Calculated properties

1. Cu13Si2 (space group P-1): r2SCAN+rVV10 unit cell volume (Z = 1) 171.3 Å³
2. Ga4Bi2AsSb (space group P3m1): GGA-PBEsol unit cell volume 228.4 Å³, number of atoms in the cell 8
3. SrCa4Pd5 (space group P4/mmm): r²SCAN conventional cell volume (10 atoms) 222.4 Å³, volume per atom 22.24 Å³
4. RbPtUSe3 (space group Cmcm): r2SCAN+rVV10 cell volume V 640.1 Å³, number of formula units Z 4